Calculated properties

compound; symmetry; method; result
ordered Sr0.5Ca0.5Se; R-3m, rhombohedral; r²SCAN+rVV10; "average phonon frequency of the Sr atoms 121 cm^-1; average phonon frequency of the Ca atoms 171 cm^-1; average phonon frequency of the Se atoms 127 cm^-1"
CdAg2SiTe2Se2; Fmm2, orthorhombic; r²SCAN+rVV10; "average phonon frequency of the Ag atoms 78 cm^-1; average phonon frequency of the Cd atoms 88 cm^-1; average phonon frequency of the Si atoms 330 cm^-1; average phonon frequency of the Te atoms 112 cm^-1; average phonon frequency of the Se atoms 146 cm^-1"
YLaBa3S6; R-3c, rhombohedral; r²SCAN+rVV10; "average phonon frequency of the Ba atoms 86 cm^-1; average phonon frequency of the La atoms 115 cm^-1; average phonon frequency of the Y atoms 163 cm^-1; average phonon frequency of the S atoms 202 cm^-1"
Cu3Gd3Sb4; I-43d, cubic; r2SCAN meta-GGA; "average phonon frequency of the Gd atoms 95 cm^-1; average phonon frequency of the Cu atoms 150 cm^-1; average phonon frequency of the Sb atoms 123 cm^-1"
palladium pyrophosphate; C2/c, monoclinic; r2SCAN meta-GGA; "average phonon frequency of the Pd atoms 188 cm^-1; average phonon frequency of the P atoms 623 cm^-1; average phonon frequency of the O atoms 535 cm^-1"
FrNiCoF6; Imma; r²SCAN+U; "average phonon frequency of the Fr atoms 40 cm^-1; average phonon frequency of the Ni atoms 239 cm^-1; average phonon frequency of the Co atoms 281 cm^-1; average phonon frequency of the F atoms 281 cm^-1"
Rh6Y2BC; Fm-3m, cubic; r2SCAN meta-GGA; "average phonon frequency of the Y atoms 154 cm^-1; average phonon frequency of the Rh atoms 150 cm^-1; average phonon frequency of the B atoms 532 cm^-1; average phonon frequency of the C atoms 488 cm^-1"
VAgRb2Se4; Fddd, orthorhombic; r²SCAN+rVV10; "average phonon frequency of the Rb atoms 70 cm^-1; average phonon frequency of the Ag atoms 89 cm^-1; average phonon frequency of the V atoms 300 cm^-1; average phonon frequency of the Se atoms 133 cm^-1"
Zn4CdSe4S; Imm2, orthorhombic; r2SCAN meta-GGA; "average phonon frequency of the Cd atoms 102 cm^-1; average phonon frequency of the Zn atoms 145 cm^-1; average phonon frequency of the Se atoms 160 cm^-1; average phonon frequency of the S atoms 262 cm^-1"
RuRh2MgO6; R3, rhombohedral; r2SCAN meta-GGA; "average phonon frequency 391 cm^-1; Debye temperature from the first moment of the phonon density of states 751 K; maximum phonon gap 31 cm^-1; vibrational zero-point energy 72.8 meV/atom; specific heat capacity at constant volume cV (T = 298 K) 0.429 J/(g K)"
Mo9Se11; P63/m, hexagonal; r2SCAN meta-GGA; "average phonon frequency of the Mo atoms 190 cm^-1; average phonon frequency of the Se atoms 154 cm^-1"
Al2Fe3Si3O12; Cc, monoclinic; r²SCAN+U; "average phonon frequency of the Fe atoms 168 cm^-1; average phonon frequency of the Al atoms 428 cm^-1; average phonon frequency of the Si atoms 589 cm^-1; average phonon frequency of the O atoms 515 cm^-1"
Hg2CdTe2Se; Cmc21; r²SCAN+rVV10; "average phonon frequency 95 cm^-1; Debye temperature from the first moment of the phonon density of states 183 K; maximum phonon gap 9 cm^-1; vibrational zero-point energy 17.7 meV/atom; specific heat capacity at constant volume cV (T = 298 K) 0.172 J/(g K)"
neodymium dioxymonocyanamide; P-3m1, trigonal; r2SCAN meta-GGA; "average phonon frequency of the Nd atoms 148 cm^-1; average phonon frequency of the C atoms 846 cm^-1; average phonon frequency of the O atoms 413 cm^-1; average phonon frequency of the N atoms 544 cm^-1"
InBiTeO6; P-31c, trigonal; r2SCAN meta-GGA; "average phonon frequency of the Bi atoms 90 cm^-1; average phonon frequency of the In atoms 175 cm^-1; average phonon frequency of the Te atoms 252 cm^-1; average phonon frequency of the O atoms 427 cm^-1"
MgB9N; R-3m, rhombohedral; r2SCAN meta-GGA; "average phonon frequency of the Mg atoms 208 cm^-1; average phonon frequency of the B atoms 742 cm^-1; average phonon frequency of the N atoms 727 cm^-1"
strontium lanthanum aluminate; I4mm, tetragonal; r2SCAN meta-GGA; "average phonon frequency of the Sr atoms 161 cm^-1; average phonon frequency of the La atoms 143 cm^-1; average phonon frequency of the Al atoms 411 cm^-1; average phonon frequency of the O atoms 403 cm^-1"
V2MnSe4; C2/m, monoclinic; r2SCAN meta-GGA; "average phonon frequency of the Mn atoms 139 cm^-1; average phonon frequency of the V atoms 218 cm^-1; average phonon frequency of the Se atoms 153 cm^-1"
Mo5Ge3C; P63/mcm, hexagonal; r2SCAN meta-GGA; "average phonon frequency of the Mo atoms 180 cm^-1; average phonon frequency of the Ge atoms 201 cm^-1; average phonon frequency of the C atoms 545 cm^-1"
olivine-type Mg2SiS4; Pnma; r2SCAN meta-GGA; "average phonon frequency of the Mg atoms 223 cm^-1; average phonon frequency of the Si atoms 396 cm^-1; average phonon frequency of the S atoms 255 cm^-1"
PdCaBa3O6; R-3c, rhombohedral; r2SCAN meta-GGA; "average phonon frequency of the Ba atoms 109 cm^-1; average phonon frequency of the Ca atoms 252 cm^-1; average phonon frequency of the Pd atoms 246 cm^-1; average phonon frequency of the O atoms 362 cm^-1"
Cu2ZnSiSeS3; Cm; r2SCAN meta-GGA; "average phonon frequency of the Cu atoms 121 cm^-1; average phonon frequency of the Zn atoms 140 cm^-1; average phonon frequency of the Si atoms 369 cm^-1; average phonon frequency of the Se atoms 169 cm^-1; average phonon frequency of the S atoms 283 cm^-1"
η-Cu3Ti3O; -; r2SCAN meta-GGA; "average phonon frequency of the Ti atoms 217 cm^-1; average phonon frequency of the Cu atoms 177 cm^-1; average phonon frequency of the O atoms 447 cm^-1"
CaC2O4·3H2O; P-1, triclinic; r²SCAN+rVV10; "average phonon frequency of the Ca atoms 221 cm^-1; average phonon frequency of the H atoms 1687 cm^-1; average phonon frequency of the C atoms 969 cm^-1; average phonon frequency of the O atoms 450 cm^-1"
VMo3Se8; P-6m2; r²SCAN+rVV10; "average phonon frequency of the V atoms 257 cm^-1; average phonon frequency of the Mo atoms 231 cm^-1; average phonon frequency of the Se atoms 183 cm^-1"
Pt2CuF12; P-1, triclinic; r²SCAN+rVV10; "average phonon frequency of the Cu atoms 240 cm^-1; average phonon frequency of the Pt atoms 194 cm^-1; average phonon frequency of the F atoms 332 cm^-1"
BaSrC2O6; C2/c, monoclinic; r2SCAN meta-GGA; "average phonon frequency of the Ba atoms 98 cm^-1; average phonon frequency of the Sr atoms 140 cm^-1; average phonon frequency of the C atoms 1004 cm^-1; average phonon frequency of the O atoms 479 cm^-1"
NiMoP8; P-31c, trigonal; r2SCAN meta-GGA; "average phonon frequency 294 cm^-1; Debye temperature from the first moment of the phonon density of states 565 K; maximum phonon gap 16 cm^-1; vibrational zero-point energy 54.7 meV/atom; specific heat capacity at constant volume cV (T = 298 K) 0.519 J/(g K)"
triclinic WO3; P-1; r2SCAN meta-GGA; "average phonon frequency of the W atoms 205 cm^-1; average phonon frequency of the O atoms 471 cm^-1"
Co2LiO4; P2/m, monoclinic; r²SCAN+U; "average phonon frequency of the Li atoms 294 cm^-1; average phonon frequency of the Co atoms 356 cm^-1; average phonon frequency of the O atoms 505 cm^-1"
Bi2SrBaO6; P21, monoclinic; r2SCAN meta-GGA; "average phonon frequency of the Ba atoms 94 cm^-1; average phonon frequency of the Sr atoms 125 cm^-1; average phonon frequency of the Bi atoms 132 cm^-1; average phonon frequency of the O atoms 316 cm^-1"
OsFeO4; I41md, tetragonal; r²SCAN+U; "average phonon frequency 383 cm^-1; Debye temperature from the first moment of the phonon density of states 734 K; vibrational zero-point energy 71.1 meV/atom; specific heat capacity at constant volume cV (T = 298 K) 0.358 J/(g K)"